Calculated properties

- HfZrTa2S8 [P2/m]: PBE+D3(BJ) average distance from Ta to its 6 nearest neighbors 2.475 Å